First-principles data

r²SCAN predicts that LaAg₈Al₄ (I4/mmm, no. 139) has an elastic shear modulus of 30.6 GPa, a modulus of elasticity in tension of 83.0 GPa, a Poisson's ratio (μ) of 0.36, a mass density of 7.83 g/cm3, a B of 96.5 GPa and a universal elastic anisotropy index of 1.3. PBEsol gives MgZr₅N₆ (C2/m, no. 12) an elastic shear modulus of 165 GPa and a modulus of elasticity in tension of 406 GPa. r²SCAN predicts that Ba3Al11 (Immm) has an elastic shear modulus of 32.6 GPa, a modulus of elasticity in tension of 80.1 GPa, a Poisson's ratio (μ) of 0.23, a mass density of 3.56 g/cm3, a B of 49.2 GPa and a universal elastic anisotropy index of 0.34. r²SCAN gives Sr₂AgSi₃ (Fmmm, no. 69) an elastic shear modulus of 47.4 GPa, a modulus of elasticity in tension of 113 GPa, a Poisson's ratio (μ) of 0.20, a mass density of 4.25 g/cm3, a B of 59.9 GPa and a universal elastic anisotropy index of 0.50. r²SCAN+U predicts that CaCo₂(P₂O₇)₂ (P1, no. 1) has an elastic shear modulus of 47.6 GPa, a modulus of elasticity in tension of 120 GPa, a Poisson's ratio (μ) of 0.26, a mass density of 3.38 g/cm3, a B of 79.8 GPa and a universal elastic anisotropy index of 0.70. r²SCAN gives Ta₅Ga₃ (I4/mcm, no. 140) an elastic shear modulus of 111 GPa and a modulus of elasticity in tension of 281 GPa. r²SCAN predicts that BaAgIn₃ (I4mm, no. 107) has an elastic shear modulus of 23.0 GPa, a modulus of elasticity in tension of 59.1 GPa, a Poisson's ratio (μ) of 0.28, a mass density of 6.93 g/cm3, a B of 45.3 GPa and a universal elastic anisotropy index of 0.43. r²SCAN gives Ta₃Co₂Ni₄Zn₃ (P3̄m1, no. 164) an elastic shear modulus of 69 GPa and a modulus of elasticity in tension of 187 GPa. r²SCAN predicts that AgAl(SO₄)₂ (C2/m, no. 12) has an elastic shear modulus of 26.1 GPa, a modulus of elasticity in tension of 67.7 GPa, a Poisson's ratio (μ) of 0.30, a mass density of 3.75 g/cm3, a B of 35.5 GPa and a universal elastic anisotropy index of 6.2. r²SCAN+U gives BaCuB₂O₅ (C2, no. 5) an elastic shear modulus of 26 GPa and a modulus of elasticity in tension of 70 GPa. r²SCAN predicts that GdY7O12 (I212121) has an elastic shear modulus of 65.0 GPa, a modulus of elasticity in tension of 170 GPa, a Poisson's ratio (μ) of 0.31, a mass density of 5.37 g/cm3, a B of 148 GPa and a universal elastic anisotropy index of 0.11. r²SCAN+U gives Cu₁₃Mg₃Co₄Pt₃Rh₃O₂₆ (R3, no. 146) an elastic shear modulus of 57 GPa and a modulus of elasticity in tension of 153 GPa.